1. C4H7Cl3O (P2_1/c): r2SCAN+rVV10 unit cell volume (Z = 4) 739.8 Å³
2. La2Co2Ni15 (R-3m): r²SCAN unit cell volume (hexagonal axes) 730.2 Å³, number of formula units Z 3
3. MgZnSnO4 (Pmma): MACE-MPA-0 (machine-learned potential) unit cell volume 168.5 Å³, number of atoms in the cell 14, volume per atom 12.03 Å³
4. TaMoAs2 (Imm2): DFT-LDA unit cell volume 129.0 Å³, number of formula units Z 2